Q: What does PBEsol give for Al₅C₃N (space group P6₃mc, no. 186) (-2% biaxial strain in the (0001) plane)?
A: The minimum optical phonon frequency ω_min at the Γ point (imaginary modes negative) is 79.15 cm^-1, the relative permittivity εr (electronic contribution, averaged over directions) is 7.146 and the static refractive index n(0) averaged over directions is 2.673.

Q: What does r²SCAN+D3(BJ) give for AsBi₃S₆ (space group R3m, no. 160)?
A: The minimum optical phonon frequency ω_min at the Γ point (imaginary modes negative) is -81.36 cm^-1.

Task: estimate the r2SCAN result for SrPdO3 (space group C2/m).
Answer: minimum optical phonon frequency ω_min at the Γ point (imaginary modes negative) 73.89 cm^-1, relative permittivity εr (electronic contribution, averaged over directions) 5.470 and static refractive index n(0) averaged over directions 2.339

Q: What does PBEsol give for intermetallic Co₂NiCu₃Sn₆ (space group R-3, no. 148) (at 12 GPa)?
A: The minimum optical phonon frequency ω_min at the Γ point (imaginary modes negative) is 81.65 cm^-1.